crystal  symmetry  theory  remark  total magnetic moment [μB per formula unit]
Ba15GdSc16O40  Pm, monoclinic  r2SCAN  the magnetic order is undecided  6.04
Ti2Ta5Nb5  C2/m, monoclinic  r2SCAN  -  0.00
MgTa2O6  P321, trigonal  r2SCAN  -  0.00
Li2MgGeS4  I-4  r2SCAN  -  0.00
(CNCl)4(CCl4)  P-4, tetragonal  r²SCAN+D4  -  0.00
CrCoCuIn  P4/nmm  MS1  another spin order may be lower  4.20
Pd2MnGa  Fm-3m, cubic  WC  another spin order may be lower  4.04
AlNiPt2  P4/mmm  LDA  -  0.00